Calculated properties

## In4NPSbAs (I-4)
LDA results
maximum zone-centre vibrational frequency of the computational cell: 494.6 1/cm
excess enthalpy over a mechanical mixture of I-4 In₄NPAs₂ and I-4 In₄NPSb₂: -3.913 meV/atom

## AuInSb (P4/nmm, No. 129)
MACE-MPA-0 (machine-learned potential) results
VRH shear modulus G: 4.86 GPa
polycrystalline Young's modulus (Hill): 14.22 GPa
C11: 71.66 GPa
C12: 65.58 GPa
C13: 50.57 GPa
C33: 90.54 GPa